Computed values

| Crystal | Space group | Method | Result |
|---|---|---|---|
| InSiP3 | Pnma | DFT (r2SCAN) | energy above hull 19 meV/atom; cohesive energy 3.67 eV/atom; density 3.82 g/cm³ |
| F6MgTc | P-31c, No. 163 | DFT (r2SCAN) | energy above hull 10 meV/atom; cohesive energy 4.65 eV/atom; density 3.95 g/cm³ |
| AgIrO6Sr2 | P-1, No. 2 | DFT (r2SCAN) | energy above hull 28 meV/atom; cohesive energy 4.73 eV/atom; density 6.91 g/cm³; formation energy with spin-orbit coupling -1.676 eV/atom |
| Li4FeCrO6 | P1 | r2SCAN+U | energy above hull 50 meV/atom; density 3.78 g/cm³ |
| Al12CaO27Si4 | P-3, No. 147 | DFT (r2SCAN) | energy above hull 27 meV/atom; cohesive energy 6.42 eV/atom; density 3.87 g/cm³ |
| AcAlO6Pu | P312, No. 149 | r2SCAN+U | energy above hull 124 meV/atom; density 7.57 g/cm³ |
| Ca2OsN4 | P21 | DFT (r2SCAN) | energy above hull 0.0 meV/atom; cohesive energy 5.11 eV/atom; density 4.91 g/cm³; formation energy with spin-orbit coupling -0.617 eV/atom |
| GaPaSnO6 | P-31c | DFT (r2SCAN) | energy above hull 49 meV/atom; cohesive energy 5.93 eV/atom; density 7.70 g/cm³; formation energy with spin-orbit coupling -2.661 eV/atom |